Calculated properties

Formula, Symmetry, System, Theory, Remark, Result
C16H14Cl2N4OZn, P-1, -, r²SCAN+rVV10, -, occupation n_3d per Zn atom 10; barycentre of the filled part of the Zn 3d band referenced to the valence band edge E_v -5.46 eV; occupation n_2p per C atom 2.8; barycentre of the filled part of the C 2p band referenced to the valence band edge E_v -4.87 eV; occupation n_2p per O atom 4.2; barycentre of the filled part of the O 2p band referenced to the valence band edge E_v -4.69 eV
TlCdRhCl6, P312, -1% biaxial strain in the (10-10) plane, PET-OMAD-S (machine-learned potential), -, lowest Γ-point phonon frequency excluding acoustic modes (imaginary reported as negative) 21.15 cm⁻¹
infinite-layer CaFeO2, P4/mmm, -, optB88-vdW, -, electronic DOS in a window of about ±0.2 eV centered on the Fermi energy 0.465 states/eV per atom; mean Fermi velocity ⟨v_F⟩ 3.480 10⁵ m/s; spin polarisation in the vicinity of the Fermi level -64.46 %; maximum spin magnetic moment on a single atom 2.777 μB
Mo2Se3S, P3m1, -, r²SCAN with spin–orbit coupling, "The undoped crystal's own electrons and holes change the coefficient by 10 μV/K or more up to 10¹⁹ per cm³ at 900 K, and the second set's often at heavier doping and lower temperature too. Those values hang on the gap, and on giving electrons and holes the same relaxation time. r2SCAN usually makes a gap too narrow. HSE06 gives these bands a gap of 1.19 eV", a-axis electrical conductivity per relaxation time σ/τ of the undoped material at 600 K 0.0028 ×10¹⁸ per Ω m s; a-axis electrical conductivity per relaxation time σ/τ of the undoped material at 900 K 0.074 ×10¹⁸ per Ω m s; ratio of c-axis electrical conductivity to relaxation time at 600 K without doping 0.00067 ×10¹⁸ per Ω m s; ratio of c-axis electrical conductivity to relaxation time at 900 K without doping 0.020 ×10¹⁸ per Ω m s
cubic LaB6 (111) grown on orthorhombic Na3NpO6H2 (010), -, -, r²SCAN+rVV10, this method failed a lab check: work of separation, W_sep 1.51 J/m2
Mo12Ga2AlSi, Pmmm, -, DFT-r2SCAN, -, elastic stiffness constant C44 115 GPa; elastic stiffness constant C55 115 GPa; elastic stiffness constant C66 115 GPa
Al5CuTi2, Pmmm, -, DFT-PBEsol, -, average volume per atom 14.8 Å³ per atom
Pb2Pt, Fm-3m, -, PET-MAD-S 1.6 (machine-learned potential), -, lowest Γ-point phonon frequency excluding acoustic modes (imaginary reported as negative) 95.23 cm⁻¹
α-quartz germania, P3121, Mg atom occupying a Ge lattice site (Mg_Ge), DFT-HSE06, the host may rearrange around Mg_Ge(+1); another spin is within 0.1 eV, net spin moment at charge +1 3 μB
Co4Ga3Ta, I4/mmm, "(001)-oriented surface, half a plane of Ga termination above 2 Co", DFT-r2SCAN, -, m_loc of the uppermost Co sites 0.84 μB
kesterite-type copper zinc tin sulfide, -, "Cu-on-Zn antisite defect (Cu_Zn), defect formation energy minimized over growth conditions", r²SCAN with HSE06 band edges, -, formation energy in the 0 charge state with the Fermi level at the valence band maximum 0.68 eV; formation energy in the -1 charge state with the Fermi level at the valence band maximum 0.85 eV
Ca3Li4N6Sn2, C2/m, -, DFT-r2SCAN, -, electron effective mass m* 0.30 m0
"crystalline V3TaC4/a-ZrO2 interface, with 7 interfacial O atoms per nm²", -, -, DFT-r2SCAN, a learned potential made the glass; this method failed its lab check, effective workfunction Φ_eff 3.981 eV
c-boron nitride, -, C-C pair (C_N–C_N), PBE0, -, charge-state transition level (0/1+) referenced to the VBM 0.44 eV; charge-state transition level (1−/0) referenced to the VBM 2.04 eV; charge-state transition level (2−/1−) referenced to the VBM 2.82 eV
AsN2SeY4, P2/m, -, PET-MAD-S 1.6 (machine-learned potential), without LO-TO splitting, ω_max(Γ) 405 cm⁻¹
ZrMnSn, P63/mmc, -, DFT-r2SCAN, -, real part of the dielectric function at 633 nm 4.3; imaginary part of the dielectric function at 633 nm 18